- Na$_{2}$LiCaCl$_{5}$ (Cmc2$_{1}$): r²SCAN+rVV10 electron occupation of the 3p subshell per chlorine atom 5.8, centroid of the occupied Cl 3p PDOS (E$_{VBM}$ = 0) -1.06 eV
- Tl$_{2}$AgAlF$_{6}$ (Fm-3m): DFT-r2SCAN electron occupation of the 3p subshell per aluminum atom 0.5, centroid of the occupied Al 3p PDOS (E$_{VBM}$ = 0) -5.09 eV, electron occupation of the 2p subshell per fluorine atom 5.7, centroid of the occupied F 2p PDOS (E$_{VBM}$ = 0) -3.63 eV
- AgHgPS$_{4}$ (Pc): DFT-r2SCAN electron occupation of the 4d subshell per silver atom 9.9, centroid of the occupied Ag 4d PDOS (E$_{VBM}$ = 0) -2.82 eV, electron occupation of the 5d subshell per mercury atom 9.9, centroid of the occupied Hg 5d PDOS (E$_{VBM}$ = 0) -6.49 eV, electron occupation of the 3p subshell per phosphorus atom 2.8, electron occupation of the 3p subshell per sulfur atom 4.7
- Rb$_{2}$TlCd$_{2}$F$_{7}$ (I4/mmm): DFT-r2SCAN electron occupation of the 4p subshell per rubidium atom 6.0, centroid of the occupied Rb 4p PDOS (E$_{VBM}$ = 0) -8.08 eV, electron occupation of the 6s subshell per thallium atom 1.9, centroid of the occupied Tl 6s PDOS (E$_{VBM}$ = 0) -2.02 eV, electron occupation of the 6p subshell per thallium atom 0.4, centroid of the occupied Tl 6p PDOS (E$_{VBM}$ = 0) -2.39 eV